First-principles data

| Compound | Symmetry | System | Functional | Remark | Result |
|---|---|---|---|---|---|
| TeSe5 | C2 | Se vacancy, site 4c at 0.11 0.61 0.34 | r2SCAN+rVV10 with HSE06 band edges | further charges may be stable | no. of unpaired e⁻ (charge +2) 0.00; no. of unpaired e⁻ (charge +1) 1; no. of unpaired e⁻ (charge -1) 1; no. of unpaired e⁻ (charge -2) 0.00 |
| layered perovskite Sr2RuO4 | - | (0 0 1) surface plane, O-terminated, with Sr beneath | DFT-r2SCAN | - | work function φ 2.39 eV |
| Rb3NaAu2Sb2 | Pm | - | r2SCAN+rVV10 shifted to the HSE06 gap | - | n∞ 2.81; optical dielectric constant 7.90; n(589 nm) 3.77; static electronic birefringence 0.586; optical birefringence at 589 nm 1.313; lowest photon energy with direct absorption coefficient α_dir ≥ 1 μm⁻¹ 1.68 eV |
| RbNa2BO3 | Pmmn | O vacancy defect (Vac_O), site 4f at 0.54 0.25 0.66 | DD-RSH-CAM | further charges may be stable | double donor level (+1/+2) above Ev 3.83 eV; double donor level (+1/+2) below Ec 3.78 eV; donor level (0/+1) above Ev 4.73 eV; donor level (0/+1) below Ec 2.88 eV |
| Ge2HfZrO6 | Pc | 2 + 2 superlattice | SevenNet-l3i5 (machine-learned potential) | - | cell volume per atom 14.8 A^3/atom |
| P-6m2 WC(10-10) on P63mc CdSe(11-20) | - | - | r2SCAN+rVV10 | - | shortest interatomic distance across the interface 1.99 Å; interfacial dipole shift 0.74 eV |
| CaC2S2O6F6 | R-3 | - | r2SCAN+rVV10 | - | vibrational free energy at 50 K 95 meV/atom; vibrational free energy at 100 K 91 meV/atom; vibrational free energy at 200 K 78 meV/atom; vibrational free energy at 298 K 58 meV/atom; vibrational free energy at 600 K -32 meV/atom; vibrational free energy at 1000 K -202 meV/atom |
| CeS2Br2 | C2/m | - | r2SCAN+rVV10 | - | stiffness matrix element C46 -0.7 GPa |
| La4AuGaO | Cmcm | - | DFT-r2SCAN | - | calculated band gap including spin-orbit coupling 0.00 eV |
| AuIn2 | P4/nmm | - | DFT-PBEsol | - | (ρλ)_c 10.13 10⁻¹⁶ Ω m² |
| Ba4Te3Se | Pmmm | - | DFT-HSE06 | - | calculated bandgap energy 2.33 eV |
| FrCuNiF6 | Imma | - | r2SCAN+U | - | cell volume per atom 14.9 A^3/atom |